A Mg_Dy center in Dy3AgGeS7 (#173) (in the growth that favours it most) was studied in r2SCAN with HSE06 band edges (remark: further charges may be stable), where its formation energy in the +1 charge state with the Fermi level at the valence band maximum equals 1.91 eV, its formation energy in the 0 charge state with the Fermi level at the valence band maximum equals 1.68 eV and its formation energy in the -1 charge state with the Fermi level at the valence band maximum equals 2.18 eV.
A H_i center in BaHfN2 (#129) (in the growth that favours it most) was studied in r2SCAN with HSE06 band edges, where its formation energy in the +1 charge state with the Fermi level at the valence band maximum equals -0.83 eV and its formation energy in the -1 charge state with the Fermi level at the valence band maximum equals 3.05 eV.
Within r2SCAN+rVV10 with HSE06 band edges, Sm on Cd's site in Cd2ZnSe3 (Imm2) (in the growth that favours it most) is found to have a formation energy in the +1 charge state with the Fermi level at the valence band maximum of 0.05 eV and a formation energy in the 0 charge state with the Fermi level at the valence band maximum of 1.74 eV.
Interstitial Te in BiInTe2 (R3m) (in the growth that favours it most) was studied in r2SCAN+rVV10 with HSE06 band edges (remark: further charges may be stable; The perfect crystal gains by a distortion that a defect or a carrier set off in another calculation, so it is probably unstable at 0 K, and these numbers are for the undistorted form), where its formation energy in the 0 charge state with the Fermi level at the valence band maximum equals 0.75 eV and its formation energy in the -2 charge state with the Fermi level at the valence band maximum equals 0.76 eV.
Na on Rb's site in rock-salt RbH (Fm-3m) (in equilibrium with the phases into which the crystal would decompose) was studied in r2SCAN+rVV10 with HSE06 band edges (remark: further charges may be stable), where its formation energy in the +2 charge state with the Fermi level at the valence band maximum equals -2.27 eV and its formation energy in the 0 charge state with the Fermi level at the valence band maximum equals 0.41 eV.
Within r2SCAN with HSE06 band edges, interstitial Cu in MgCN2 (P63/mmc) (in the growth that favours it most) (remark: further charges may be stable) is found to have a formation energy in the +2 charge state with the Fermi level at the valence band maximum of 1.51 eV, a formation energy in the +1 charge state with the Fermi level at the valence band maximum of 1.43 eV, a formation energy in the 0 charge state with the Fermi level at the valence band maximum of 4.99 eV and a formation energy in the -1 charge state with the Fermi level at the valence band maximum of 8.40 eV.
Within r2SCAN with HSE06 band edges, a Mg_Al center in β-aluminium fluoride (site 4a at 0 0 0, in the growth that favours it most) (remark: further charges may be stable) is found to have a formation energy in the 0 charge state with the Fermi level at the valence band maximum of 1.03 eV and a formation energy in the -1 charge state with the Fermi level at the valence band maximum of 4.31 eV.
Within r2SCAN with HSE06 band edges, a Cu_Hg center in CuHg2BS4 (#82) (site 2b at 0 0 0.5, in the growth that favours it most) (remark: further charges may be stable) is found to have a formation energy in the -1 charge state with the Fermi level at the valence band maximum of 0.77 eV and a formation energy in the -2 charge state with the Fermi level at the valence band maximum of 2.65 eV.
In on Cd's site in Mg2HgCdS4 (I-42m) (in the growth that favours it most) was studied in r2SCAN with HSE06 band edges, where its formation energy in the +1 charge state with the Fermi level at the valence band maximum equals -1.55 eV and its formation energy in the 0 charge state with the Fermi level at the valence band maximum equals 1.00 eV.
Within r2SCAN with HSE06 band edges, interstitial Sn in CaSnO3 (R-3) (in the growth that favours it most) (remark: further charges may be stable) is found to have a formation energy in the +4 charge state with the Fermi level at the valence band maximum of -7.37 eV and a formation energy in the 0 charge state with the Fermi level at the valence band maximum of 5.96 eV.
An O_Sb center in half-Heusler YPdSb (#216) (in the growth that favours it most) was studied in r2SCAN with HSE06 band edges, where its formation energy in the +1 charge state with the Fermi level at the valence band maximum equals 4.27 eV, its formation energy in the 0 charge state with the Fermi level at the valence band maximum equals 4.09 eV and its formation energy in the -1 charge state with the Fermi level at the valence band maximum equals 4.31 eV.
Within r2SCAN+rVV10 with HSE06 band edges, a F_Cl center in C14H14Cl2N4Zn (#4) (site 2a at 0.08 0.18 0.37, in equilibrium with the phases into which the crystal would decompose) is found to have a formation energy in the 0 charge state with the Fermi level at the valence band maximum of 0.28 eV.
A Si_Al center in In7AlP8 (#216) (in the growth that favours it most) was studied in r2SCAN+rVV10 with HSE06 band edges, where its formation energy in the +1 charge state with the Fermi level at the valence band maximum equals -0.60 eV and its formation energy in the 0 charge state with the Fermi level at the valence band maximum equals 1.08 eV.
Mg on Ga's site in ZnInGaO4 (R3m) (in the growth that favours it most) was studied in r2SCAN with HSE06 band edges (remark: further charges may be stable), where its formation energy in the +1 charge state with the Fermi level at the valence band maximum equals 1.43 eV, its formation energy in the 0 charge state with the Fermi level at the valence band maximum equals 1.38 eV and its formation energy in the -1 charge state with the Fermi level at the valence band maximum equals 2.22 eV.
Within r2SCAN with HSE06 band edges, a B_O center in B-tantala (site 8f at 0.11 0.45 0.97, in the growth that favours it most) (remark: further charges may be stable) is found to have a formation energy in the +3 charge state with the Fermi level at the valence band maximum of -7.37 eV, a formation energy in the +1 charge state with the Fermi level at the valence band maximum of 0.66 eV, a formation energy in the 0 charge state with the Fermi level at the valence band maximum of 4.58 eV, a formation energy in the -1 charge state with the Fermi level at the valence band maximum of 8.79 eV and a formation energy in the -2 charge state with the Fermi level at the valence band maximum of 12.89 eV.
Within r2SCAN with HSE06 band edges, a Nb_Ti center in Cu2TiSe3 (#12) (in the growth that favours it most) (remark: further charges may be stable) is found to have a formation energy in the +1 charge state with the Fermi level at the valence band maximum of 0.38 eV and a formation energy in the 0 charge state with the Fermi level at the valence band maximum of 0.90 eV.
Within r2SCAN with HSE06 band edges, a Mg_Sc center in Sc2SeS2 (#71) (in the growth that favours it most) (remark: further charges may be stable) is found to have a formation energy in the +1 charge state with the Fermi level at the valence band maximum of 1.58 eV, a formation energy in the 0 charge state with the Fermi level at the valence band maximum of 1.38 eV and a formation energy in the -1 charge state with the Fermi level at the valence band maximum of 1.57 eV.
Within r2SCAN with HSE06 band edges, a Ge_B center in okayamalite (Ca2SiB2O7) (in the growth that favours it most) is found to have a formation energy in the +1 charge state with the Fermi level at the valence band maximum of -1.78 eV, a formation energy in the 0 charge state with the Fermi level at the valence band maximum of 2.88 eV, a formation energy in the -1 charge state with the Fermi level at the valence band maximum of 6.98 eV, a formation energy in the -2 charge state with the Fermi level at the valence band maximum of 13.19 eV and a formation energy in the -3 charge state with the Fermi level at the valence band maximum of 19.10 eV.
Within r2SCAN+rVV10 with HSE06 band edges, Pm on Mo's site in MoSeS (P-6m2) (site 1a at 0 0 0, in the growth that favours it most) (remark: further charges may be stable) is found to have a formation energy in the 0 charge state with the Fermi level at the valence band maximum of 4.43 eV and a formation energy in the -1 charge state with the Fermi level at the valence band maximum of 4.51 eV.
Within r2SCAN with HSE06 band edges, an Al_Ge center in SrCu2GeSe4 (#40) (in the growth that favours it most) is found to have a formation energy in the 0 charge state with the Fermi level at the valence band maximum of 1.02 eV and a formation energy in the -1 charge state with the Fermi level at the valence band maximum of 1.11 eV.
Within r2SCAN with HSE06 band edges, a Fe_Mg center in MgHgZn2S4 (#121) (in the growth that favours it most) is found to have a formation energy in the +2 charge state with the Fermi level at the valence band maximum of -0.48 eV, a formation energy in the +1 charge state with the Fermi level at the valence band maximum of -1.07 eV, a formation energy in the 0 charge state with the Fermi level at the valence band maximum of 0.16 eV and a formation energy in the -1 charge state with the Fermi level at the valence band maximum of 2.92 eV.
A V_C center in DyAl3C3 (#194) (site 4f at 1/3 2/3 0.09, in the growth that favours it most) was studied in r2SCAN with HSE06 band edges (remark: further charges may be stable; By its imaginary polar vibration the perfect crystal would distort at 0 K, and these numbers are for the undistorted form), where its formation energy in the +2 charge state with the Fermi level at the valence band maximum equals -0.30 eV, its formation energy in the +1 charge state with the Fermi level at the valence band maximum equals 0.18 eV and its formation energy in the 0 charge state with the Fermi level at the valence band maximum equals 0.66 eV.
Within r2SCAN+rVV10 with HSE06 band edges, an Al_Y center in Ba2YAlSe5 (#2) (in the growth that favours it most) is found to have a formation energy in the +2 charge state with the Fermi level at the valence band maximum of 0.67 eV, a formation energy in the +1 charge state with the Fermi level at the valence band maximum of 0.21 eV, a formation energy in the 0 charge state with the Fermi level at the valence band maximum of 0.52 eV, a formation energy in the -1 charge state with the Fermi level at the valence band maximum of 3.44 eV and a formation energy in the -2 charge state with the Fermi level at the valence band maximum of 6.55 eV.
Within r2SCAN with HSE06 band edges, an Al_Ge center in barium hexafluorogermanate (BaGeF6) (#166) (in the growth that favours it most) (remark: further charges may be stable) is found to have a formation energy in the -1 charge state with the Fermi level at the valence band maximum of 3.32 eV.